## Ca2Au3Bi (No. 25)
r²SCAN results
remark: metallic, and in good metals electrons carry most of the heat
bulk over shear modulus: 2.72
longitudinal sound speed: 2.94 km/s
transverse sound speed: 1.46 km/s
mean sound speed: 1.64 km/s
Debye temperature: 169 K
minimum lattice thermal conductivity: 0.39 W/(m K)

## Ba2YRhO6 (Fm-3m)
r²SCAN results
bulk over shear modulus: 1.90
longitudinal sound speed: 6.23 km/s
transverse sound speed: 3.47 km/s
mean sound speed: 3.86 km/s
Debye temperature: 472 K
minimum lattice thermal conductivity: 1.2 W/(m K)

## luzonite-type InGa3As4
r2SCAN+rVV10 results
bulk over shear modulus: 1.71
longitudinal sound speed: 4.80 km/s
transverse sound speed: 2.75 km/s
mean sound speed: 3.05 km/s
Debye temperature: 316 K
minimum lattice thermal conductivity: 0.69 W/(m K)

## Ag2Cu3F8 (No. 12)
r²SCAN results
bulk over shear modulus: 5.42
longitudinal sound speed: 3.16 km/s
transverse sound speed: 1.22 km/s
mean sound speed: 1.38 km/s
Debye temperature: 172 K
minimum lattice thermal conductivity: 0.54 W/(m K)

## Ti3NbO8 (No. 10)
r2SCAN+U results
remark: metallic, and in good metals electrons carry most of the heat
bulk over shear modulus: 2.09
longitudinal sound speed: 8.73 km/s
transverse sound speed: 4.71 km/s
mean sound speed: 5.26 km/s
Debye temperature: 709 K
minimum lattice thermal conductivity: 2.1 W/(m K)

## gallium selenate (Ga2(SeO4)3) (No. 148)
r²SCAN results
bulk over shear modulus: 1.71
longitudinal sound speed: 5.03 km/s
transverse sound speed: 2.88 km/s
mean sound speed: 3.20 km/s
Debye temperature: 399 K
minimum lattice thermal conductivity: 1.1 W/(m K)

## Sc9ZrIn2 (No. 123)
r²SCAN results
remark: metallic, and in good metals electrons carry most of the heat
bulk over shear modulus: 1.78
longitudinal sound speed: 5.14 km/s
transverse sound speed: 2.91 km/s
mean sound speed: 3.24 km/s
Debye temperature: 336 K
minimum lattice thermal conductivity: 0.74 W/(m K)

## Ru5AlGe4 (P4/mmm)
r²SCAN results
remark: metallic, and in good metals electrons carry most of the heat
bulk over shear modulus: 3.49
longitudinal sound speed: 5.64 km/s
transverse sound speed: 2.57 km/s
mean sound speed: 2.89 km/s
Debye temperature: 362 K
minimum lattice thermal conductivity: 1.1 W/(m K)

## Ag5Au4Sb (No. 2)
r²SCAN results
remark: metallic, and in good metals electrons carry most of the heat
bulk over shear modulus: 5.14
longitudinal sound speed: 3.27 km/s
transverse sound speed: 1.28 km/s
mean sound speed: 1.46 km/s
Debye temperature: 165 K
minimum lattice thermal conductivity: 0.47 W/(m K)

## Y2Ni3CuGa4 (No. 115)
r²SCAN results
remark: metallic, and in good metals electrons carry most of the heat
bulk over shear modulus: 3.82
longitudinal sound speed: 4.72 km/s
transverse sound speed: 2.08 km/s
mean sound speed: 2.35 km/s
Debye temperature: 276 K
minimum lattice thermal conductivity: 0.77 W/(m K)

## VMnGe (No. 62)
r²SCAN results
remark: metallic, and in good metals electrons carry most of the heat
bulk over shear modulus: 1.81
longitudinal sound speed: 4.78 km/s
transverse sound speed: 2.69 km/s
mean sound speed: 3.00 km/s
Debye temperature: 368 K
minimum lattice thermal conductivity: 0.96 W/(m K)

## Sr2ScMoO6 (No. 12)
r2SCAN+U results
bulk over shear modulus: 2.93
longitudinal sound speed: 6.66 km/s
transverse sound speed: 3.23 km/s
mean sound speed: 3.62 km/s
Debye temperature: 460 K
minimum lattice thermal conductivity: 1.3 W/(m K)

## Zr2Pd4GaAl (No. 164)
r²SCAN results
remark: metallic, and in good metals electrons carry most of the heat
bulk over shear modulus: 3.15
longitudinal sound speed: 5.14 km/s
transverse sound speed: 2.43 km/s
mean sound speed: 2.73 km/s
Debye temperature: 316 K
minimum lattice thermal conductivity: 0.84 W/(m K)

## TiAl12 (Im-3)
r²SCAN results
remark: metallic, and in good metals electrons carry most of the heat
bulk over shear modulus: 3.16
longitudinal sound speed: 6.52 km/s
transverse sound speed: 3.08 km/s
mean sound speed: 3.46 km/s
Debye temperature: 402 K
minimum lattice thermal conductivity: 1.1 W/(m K)

## Rb2C2O4 (P21/c)
r²SCAN results
bulk over shear modulus: 2.31
longitudinal sound speed: 3.58 km/s
transverse sound speed: 1.87 km/s
mean sound speed: 2.10 km/s
Debye temperature: 244 K
minimum lattice thermal conductivity: 0.62 W/(m K)

## Ag5Zn (No. 155)
r²SCAN results
remark: metallic, and in good metals electrons carry most of the heat
bulk over shear modulus: 4.00
longitudinal sound speed: 3.73 km/s
transverse sound speed: 1.62 km/s
mean sound speed: 1.83 km/s
Debye temperature: 212 K
minimum lattice thermal conductivity: 0.59 W/(m K)

## CaMgGa (No. 59)
r²SCAN results
remark: metallic, and in good metals electrons carry most of the heat
bulk over shear modulus: 1.61
longitudinal sound speed: 4.98 km/s
transverse sound speed: 2.90 km/s
mean sound speed: 3.22 km/s
Debye temperature: 330 K
minimum lattice thermal conductivity: 0.71 W/(m K)

## Mg3In2F8 (No. 12)
r2SCAN+rVV10 results
bulk over shear modulus: 2.72
longitudinal sound speed: 3.07 km/s
transverse sound speed: 1.53 km/s
mean sound speed: 1.71 km/s
Debye temperature: 202 K
minimum lattice thermal conductivity: 0.53 W/(m K)

## BaMg3In3 (Pmmn)
r²SCAN results
remark: metallic, and in good metals electrons carry most of the heat
bulk over shear modulus: 1.54
longitudinal sound speed: 3.89 km/s
transverse sound speed: 2.29 km/s
mean sound speed: 2.54 km/s
Debye temperature: 251 K
minimum lattice thermal conductivity: 0.52 W/(m K)

## Y6Sb2PTe3 (No. 12)
r2SCAN+rVV10 results
remark: metallic, and in good metals electrons carry most of the heat
bulk over shear modulus: 1.62
longitudinal sound speed: 4.59 km/s
transverse sound speed: 2.67 km/s
mean sound speed: 2.96 km/s
Debye temperature: 290 K
minimum lattice thermal conductivity: 0.60 W/(m K)

## C10H15N3OS (P-1)
r2SCAN+rVV10 results
bulk over shear modulus: 1.81
longitudinal sound speed: 3.98 km/s
transverse sound speed: 2.25 km/s
mean sound speed: 2.50 km/s
Debye temperature: 356 K
minimum lattice thermal conductivity: 1.1 W/(m K)

## Ag(BF4)F (No. 15)
r²SCAN results
bulk over shear modulus: 3.50
longitudinal sound speed: 3.13 km/s
transverse sound speed: 1.42 km/s
mean sound speed: 1.60 km/s
Debye temperature: 201 K
minimum lattice thermal conductivity: 0.59 W/(m K)

## UB2C (No. 166)
r²SCAN results
remark: metallic, and in good metals electrons carry most of the heat
bulk over shear modulus: 1.25
longitudinal sound speed: 6.09 km/s
transverse sound speed: 3.79 km/s
mean sound speed: 4.18 km/s
Debye temperature: 554 K
minimum lattice thermal conductivity: 1.5 W/(m K)

## Y2Cu(SO4)2(TeO3)2 (P-1)
r²SCAN results
bulk over shear modulus: 1.65
longitudinal sound speed: 4.78 km/s
transverse sound speed: 2.77 km/s
mean sound speed: 3.07 km/s
Debye temperature: 386 K
minimum lattice thermal conductivity: 1.0 W/(m K)

## CaScPd2Ga2 (P-3m1)
r²SCAN results
remark: metallic, and in good metals electrons carry most of the heat
bulk over shear modulus: 2.71
longitudinal sound speed: 4.30 km/s
transverse sound speed: 2.14 km/s
mean sound speed: 2.40 km/s
Debye temperature: 266 K
minimum lattice thermal conductivity: 0.66 W/(m K)

## HoNiIn (No. 189)
r²SCAN results
remark: metallic, and in good metals electrons carry most of the heat
bulk over shear modulus: 3.10
longitudinal sound speed: 3.80 km/s
transverse sound speed: 1.80 km/s
mean sound speed: 2.03 km/s
Debye temperature: 224 K
minimum lattice thermal conductivity: 0.57 W/(m K)

## Ti2TaPt (No. 131)
r²SCAN results
remark: metallic, and in good metals electrons carry most of the heat
bulk over shear modulus: 1.96
longitudinal sound speed: 5.19 km/s
transverse sound speed: 2.86 km/s
mean sound speed: 3.19 km/s
Debye temperature: 374 K
minimum lattice thermal conductivity: 0.94 W/(m K)

## CuInBi (No. 216)
r²SCAN results
remark: metallic, and in good metals electrons carry most of the heat
bulk over shear modulus: 9.19
longitudinal sound speed: 2.87 km/s
transverse sound speed: 0.89 km/s
mean sound speed: 1.01 km/s
Debye temperature: 105 K
minimum lattice thermal conductivity: 0.31 W/(m K)

## LiSb3O8 (No. 14)
r²SCAN results
bulk over shear modulus: 1.69
longitudinal sound speed: 6.68 km/s
transverse sound speed: 3.84 km/s
mean sound speed: 4.27 km/s
Debye temperature: 566 K
minimum lattice thermal conductivity: 1.6 W/(m K)

## CsMg2Zn2P3 (No. 47)
r²SCAN results
bulk over shear modulus: 1.49
longitudinal sound speed: 4.43 km/s
transverse sound speed: 2.64 km/s
mean sound speed: 2.92 km/s
Debye temperature: 305 K
minimum lattice thermal conductivity: 0.66 W/(m K)

## C7H10N2O5 (P21)
r2SCAN+rVV10 results
bulk over shear modulus: 1.99
longitudinal sound speed: 4.76 km/s
transverse sound speed: 2.61 km/s
mean sound speed: 2.91 km/s
Debye temperature: 432 K
minimum lattice thermal conductivity: 1.4 W/(m K)

## PdSiTe3 (No. 12)
r2SCAN+rVV10 results
bulk over shear modulus: 1.79
longitudinal sound speed: 2.64 km/s
transverse sound speed: 1.50 km/s
mean sound speed: 1.66 km/s
Debye temperature: 160 K
minimum lattice thermal conductivity: 0.33 W/(m K)